DFT results

With DFT-r2SCAN, we obtain for Ga<sub>3</sub>Al<sub>3</sub>O<sub>8</sub> (Cm) a unit-cell volume of 612.6 Å³ and a number of formula units Z of 4. Calculations on AlIr<sub>2</sub>Sn<sub>2</sub> (P-3m1) with DFT-HSE06 yield a volume of the unit cell (5 atoms) of 89.64 Å³. With DFT-r2SCAN, we obtain for Lu2Ir2O7 (Fd-3m) a unit cell volume of 1020 Å³ and a number of atoms in the cell of 88. With DFT-r2SCAN, we obtain for HfV<sub>2</sub>Pd<sub>9</sub> (P4/mmm) a unit-cell volume of 180.4 Å³ and a number of atoms in the cell of 12. With DFT-HSE06, we obtain for Lu2UTiO8 (I-4) a cell volume V of 286.1 Å³, a number of atoms in the cell of 24 and a volume per atom of 11.92 Å³. With r2SCAN+D4, we obtain for SbAl<sub>5</sub>PAs<sub>5</sub> (Cm) a cell volume V of 559.6 Å³ and a number of formula units Z of 2. Calculations on K<sub>2</sub>PaF<sub>7</sub> (C2/c) with r2SCAN+rVV10 yield a cell volume V of 594.0 Å³ and a number of formula units Z of 4. Calculations on Pb2MgHgTe4 (Cmmm) with PET-MAD-S 1.6 (machine-learned potential) yield a unit cell volume of 513.7 Å³ and a number of atoms in the cell of 16.